First-principles data

Within HSE06, Bi2RaF8 (C2/m) is found to have a theoretical least direct gap of 5.74 eV, a theoretical band gap with spin-orbit coupling of 4.87 eV and a theoretical least direct gap with spin-orbit coupling of 4.92 eV.
WAl2SiON4 (P3m1) was studied in HSE06, where its theoretical least direct gap equals 2.14 eV.
Within HSE06, Mg3TeSe2 (Cmc21) is found to have a theoretical least direct gap of 3.44 eV.
Within HSE06, RhDyLiSb (F-43m) (remark: 4f levels left out) is found to have a theoretical least direct gap of 1.35 eV, a theoretical band gap with spin-orbit coupling of 1.04 eV and a theoretical least direct gap with spin-orbit coupling of 1.33 eV.
Within HSE06, SnPu2KBr8 (P2/m) is found to have a theoretical least direct gap of 0.10 eV.
Within r2SCAN+rVV10, LiTlY2Cl8 (P2/m) is found to have a theoretical least direct gap of 3.66 eV and a theoretical band gap with spin-orbit coupling of 3.28 eV.
Within r2SCAN, ZrMg3O5 (Pc) is found to have a theoretical least direct gap of 4.38 eV.
Within HSE06+D3, HgDyCsTe3 (Cmcm) (remark: 4f levels left out) is found to have a theoretical least direct gap of 1.69 eV and a theoretical band gap with spin-orbit coupling of 1.46 eV.